First-principles data

Formula, Symmetry, Case, Functional, Remark, Result
BaSm2S4, Pnma, at 600 K, r²SCAN+rVV10, -, third-order force as a percentage of the second-order force for classical thermal displacements 26; percent 4-phonon contribution to τ⁻¹ of heat-carrying phonons 9; off-diagonal contribution to lattice thermal conductivity in percent 15
copper(I) phosphate, P4̄3m, -, r²SCAN+SOC, "The undoped crystal's own electrons and holes change the coefficient by 10 μV/K or more up to 10²¹ per cm³ at 300 K, up to 10²¹ at 600 K and up to 10²¹ at 900 K, and the second set's often at heavier doping and lower temperature too. Those values, of which some even have their sign reversed, hang on the overlap, and on giving electrons and holes the same relaxation time. r2SCAN can close a real gap. HSE06 gives these bands a gap of 1.15 eV", S_undoped(300 K) 11 μV K⁻¹; S_undoped(600 K) -3 μV K⁻¹; S_undoped(900 K) -20 μV K⁻¹
SrPbS₂, R3̄m, -, DFT-LDA, doubtful: it includes the strain energy of another functional's geometry, formation energy from the elements -1.4 eV atom⁻¹
Ti₄In₅Al₂, P2/m, -, DFT (r2SCAN), -, elastic stiffness constant C44 78.8 GPa; elastic stiffness constant C55 48.7 GPa; elastic stiffness constant C66 77.2 GPa; elastic stiffness constant C15 -12.2 GPa; elastic stiffness constant C25 0.2 GPa; elastic stiffness constant C35 6.3 GPa
ScAg3Zn8, P3m1, -, DFT (r2SCAN), -, bare plasma frequency ωpl 3.91 eV; root mean square (RMS) electron velocity on the Fermi surface 5.01 ×10⁵ m/s; resistivity–mean free path product (ρλ) 17.3 ×10⁻¹⁶ Ω m²; lowest plasma frequency ωp 3.48 eV; max. plasma freq. 4.65 eV; resistivity × MFP along the best axis 13.2 ×10⁻¹⁶ Ω m²
CoSn2, C2/m, -, DFT (r2SCAN), -, mean Bader atomic volume of cobalt 14.4 Å^3; mean Bader atomic volume of tin 21.9 Å^3
LiMgAl₆, Fm3̄m, spin-orbit: if heavy, r²SCAN with the coupling to phonons, -, "Sommerfeld coefficient γ (r2SCAN, SOC-corrected where applicable) 9.71 mJ/(mol K²)"
TiAs2O7, P21/c, -, r²SCAN shifted to the HSE06 gap, -, "optical absorption edge at 1 μm⁻¹ (direct transitions only) 4.96 eV; computed optical absorption onset relative to Eg 0.19 eV; optical absorption edge at 10 μm⁻¹ (direct transitions only) 5.23 eV; linear absorption coefficient (direct transitions, 589 nm) 0.00 per μm; maximum theoretical PV efficiency for a 0.5-micrometer-thick absorber (direct absorption only) 0.0 %"
SrMgAgZn2, Imm2, -, DFT (r2SCAN), -, (ρλ)_max (worst transport axis) 14.4 ×10⁻¹⁶ Ω m²
Ca3Pd4Sb4, Immm, -, DFT (r2SCAN), -, N(EF) 0.37 per eV per atom
SrAg₂SnSe₃S, P1, -, r²SCAN+rVV10, -, splitting of the top two valence bands 1.84 eV
Cs₂CrTe₃O₁₂, R3̄m, -, DFT (r2SCAN), -, formation energy from the elements -1.5 eV atom⁻¹